When triclinic CaGe2O5 (P-1) is calculated with PET-OMat-S (machine-learned potential), the volume of the unit cell (16 atoms) is 189.7 Å³.
We ran PBE on LiBeN (P213) and found that its volume of the unit cell (12 atoms) is 93.72 Å³.
We ran r²SCAN+SOC on tetragonal CaPtGeSi2 (I4mm) and found that its volume of the unit cell is 183.1 Å³ and its number of atoms in the cell is 10.
When orthorhombic CsRbPdCl4 (Pmmm) is calculated with SevenNet-l3i5 (machine-learned potential), the volume of the unit cell is 258.5 Å³ and the number of formula units Z is 1.